First-principles data

Task: estimate the r²SCAN result for Sr₂Pd₃Sb (R-3m, rhombohedral).
Answer: unscreened plasma energy of free electrons 4.20 eV, least unscreened plasma energy over polarisations 3.58 eV, lowest plasmon 10.64 eV, plasmonic quality −ε1/ε2 at 633 nm 0.24, sunlight absorbed by an opaque piece 41 % and daylight through a 10 nm film 38 %

Task: estimate the r²SCAN result for Ba₂Pd₃Ga₄Ge (P-4m2, tetragonal).
Answer: unscreened plasma energy of free electrons 3.81 eV, least unscreened plasma energy over polarisations 1.93 eV, lowest plasmon 11.83 eV, plasmonic quality −ε1/ε2 at 633 nm 0.66, sunlight absorbed by an opaque piece 35 % and daylight through a 10 nm film 31 %

Q: What does r²SCAN give for TaNiRuPt (Pmmm, orthorhombic)?
A: The unscreened plasma energy of free electrons is 3.99 eV, the least unscreened plasma energy over polarisations is 3.29 eV, the lowest plasmon is 14.59 eV, the sunlight absorbed by an opaque piece is 39 %, the daylight through a 10 nm film is 9 % and the width of hyperbolic range is 0.00 eV.

Q: What does r²SCAN give for Sc₆PdCu₅ (Cmmm, orthorhombic)?
A: The unscreened plasma energy of free electrons is 4.57 eV, the least unscreened plasma energy over polarisations is 4.35 eV, the lowest plasmon is 12.82 eV, the plasmonic quality −ε1/ε2 at 633 nm is 0.58, the sunlight absorbed by an opaque piece is 39 % and the daylight through a 10 nm film is 55 %.

Q: What does r²SCAN give for Zr₂CuGe₂ (C2/m, monoclinic)?
A: The unscreened plasma energy of free electrons is 3.22 eV, the least unscreened plasma energy over polarisations is 2.79 eV, the lowest plasmon is 17.12 eV, the sunlight absorbed by an opaque piece is 48 %, the daylight through a 10 nm film is 24 % and the width of hyperbolic range is 0.00 eV.

Task: estimate the r²SCAN result for A15 V₃Pt.
Answer: unscreened plasma energy of free electrons 2.73 eV, lowest plasmon 11.21 eV, plasmonic quality −ε1/ε2 at 633 nm 0.26, sunlight absorbed by an opaque piece 34 %, daylight through a 10 nm film 12 % and mean interband ε2 from 800 to 2500 nm 62

Q: What does r²SCAN give for PtSbP (P2₁/c, monoclinic)?
A: The unscreened plasma energy of free electrons is 1.60 eV, the least unscreened plasma energy over polarisations is 1.49 eV, the lowest plasmon is 19.68 eV, the sunlight absorbed by an opaque piece is 50 %, the daylight through a 10 nm film is 16 % and the width of hyperbolic range is 0.00 eV.

Task: estimate the r²SCAN result for Ba₂Au₅Ga₃ (P-4m2, tetragonal).
Answer: unscreened plasma energy of free electrons 4.10 eV, least unscreened plasma energy over polarisations 2.54 eV, lowest plasmon 9.44 eV, plasmonic quality −ε1/ε2 at 633 nm 0.63, sunlight absorbed by an opaque piece 37 % and daylight through a 10 nm film 31 %